Computed values

Calculations on Al₂C₃N₆ (space group R3̄c, No. 167) with MS-PBEl yield a unit cell volume (hexagonal axes) of 720.6 Å³, a number of formula units Z of 6 and a volume per atom of 10.92 Å³. Calculations on Cu₂SiO₄ (space group I4̄2d, No. 122) with HSE06 yield a unit-cell volume of 316.2 Å³ and a number of formula units Z of 4. With BEEF-vdW, we obtain for ordered Sn₀.₂₅Ge₀.₇₅Se (space group P3m1, No. 156) (remark: doubtful: it relaxed to a cell whose proportions differ from the given one's by over 8%) a volume of the conventional unit cell (8 atoms) of 241.0 Å³. With r²SCAN, we obtain for Cu₂Nb₄O₁₁ (space group Cc, No. 9) a volume of the conventional unit cell (68 atoms) of 845.2 Å³. With PBEsol, we obtain for ordered Zr₀.₅Hf₀.₅Si (space group Pmmm, No. 47) a cell volume (4 atoms) of 69.23 Å³. With PBEsol, we obtain for V₆Ni₁₆Si₇ G-phase a unit cell volume of 1304 Å³ and a number of atoms in the cell of 116. Calculations on Ru₂Ir₅Co₅ (space group P3m1, No. 156) with PET-OMat-S (machine-learned potential) yield a volume of the unit cell of 156.9 Å³ and a number of atoms in the cell of 12. Calculations on KCdGaTe₃ (space group P1, No. 1) with PBEsol yield a cell volume V (Z = 1) of 224.4 Å³. With vdW-DF-C09, we obtain for ordered Sr₀.₅Ca₀.₅S (space group I4₁/amd, No. 141) a unit cell volume (16 atoms) of 396.7 Å³. Calculations on LiBC (lithium borocarbide) (space group P6₃/mmc, No. 194) with HSE06 yield a unit cell volume of 45.18 Å³ and a number of atoms in the cell of 6. With PBEsol, we obtain for HfSnO₄ (space group Cmmm, No. 65) a unit cell volume of 147.7 Å³ and a number of formula units Z of 2. With PBEsol, we obtain for YF₃ (yttrium fluoride) (space group Pm3̄m, No. 221) a unit-cell volume (4 atoms) of 81.23 Å³. Calculations on C₁₂H₁₇MnN₃ (space group P1̄, No. 2) with r²SCAN+rVV10 yield a volume of the unit cell (Z = 2) of 580.8 Å³ and a volume per atom of 8.800 Å³. Calculations on InTe (space group Immm) with LDA yield a unit-cell volume of 223.6 Å³ and a number of atoms in the cell of 8. Calculations on TaIrGe (space group F4̄3m, No. 216) with PET-OMat-S (machine-learned potential) yield a cell volume of 218.6 Å³ and a number of formula units Z of 4. Calculations on Hf(CN2)2 (space group Fddd) with PBEsol yield a unit cell volume (Z = 8) of 578.5 Å³. Calculations on γ-lithium metaborate with r²SCAN yield a cell volume V of 114.1 Å³ and a number of formula units Z of 4. Calculations on LiNb₂Se (space group P4/nmm, No. 129) with r²SCAN+rVV10 yield a cell volume (Z = 2) of 128.7 Å³ and a volume per atom of 16.09 Å³. With r²SCAN+D4, we obtain for Li₃AlSiO₅ (space group P2₁, No. 4) a unit-cell volume of 195.0 Å³ and a number of atoms in the cell of 20. Calculations on NiCu (space group Pnma) with MACE-MPA-0 (machine-learned potential) yield a unit cell volume of 182.1 Å³, a number of formula units Z of 8 and a volume per atom of 11.38 Å³. With r²SCAN+rVV10, we obtain for CsNaBa₂Hg₂Te₂Se₂F₂ (space group Cm, No. 8) a unit cell volume of 1429 Å³, a number of formula units Z of 4 and a volume per atom of 29.77 Å³. Calculations on ordered CdTe₀.₅Se₀.₅ (space group P4̄m2, No. 115) with PBEsol yield a unit-cell volume (4 atoms) of 124.8 Å³. With r²SCAN+rVV10, we obtain for SiP₂O₇ (silicon pyrophosphate) (space group P2₁/c, No. 14) a cell volume V (20 atoms) of 187.0 Å³. Calculations on chalcopyrite zinc tin phosphide (space group I4̄2d, No. 122) with HSEsol yield a cell volume V of 354.6 Å³ and a number of formula units Z of 4.